DFT results

Formula & Symmetry & System & Theory & Remark & Largest eigenvalue of κ$_{lat}$ (r2SCAN+U, phonon BTE, T = 300 K) [W m-1 K-1] & Directionally averaged isotopically pure lattice thermal conductivity κ$_{lat}$ at 300 K from the Boltzmann transport equation with r²SCAN+U [W m-1 K-1] & Lattice thermal conductivity along the a axis at 300 K from the Boltzmann transport equation with r2SCAN+U [W m-1 K-1] & b-axis κ$_L$ at 300 K from the phonon BTE with r2SCAN+U [W m-1 K-1] & κ$_{ph}$ ∥ c (300 K, BTE, r2SCAN with Hubbard U) [W m-1 K-1] \\
\hline
LiAlCr4O8 & F-43m & temperature: 300 & r²SCAN+U & without scattering by spins & 54.42 & 55.14 & 54.42 & 54.42 & 54.42 \\
RbNaMo$_2$O$_4$ & R-3m, No. 166 & temperature: 300 & r²SCAN+U & without scattering by spins & 18.07 & 14.43 & 18.07 & 18.07 & 4.78 \\